PBEsol with the coupling to phonons gives LiIrIn2 [Fm-3m, cubic] an electronic specific heat coefficient γ of 4.76 mJ/(mol K²).

PBEsol with the coupling to phonons predicts that BaMgSiH [P4/nmm, tetragonal] has an electronic specific heat coefficient γ of 8.25 mJ/(mol K²).